| formula | space group | theory | remark | result |
|---|---|---|---|---|
| F-43m BeTe(100) on P-4m2 Ga2AsP(001) [zincblende (100)], fit 4 | - | r²SCAN+rVV10 with HSE06 band edges | not checked against measurements | valence-band edge of BeTe above that of Ga2AsP 0.27 eV; conduction-band edge of BeTe above that of Ga2AsP 0.89 eV |
| Nb3Co5 | Cmmm | DFT (r2SCAN) | - | shortest Nb–Co bond length 2.50 Å; shortest Co–Co distance 2.55 Å |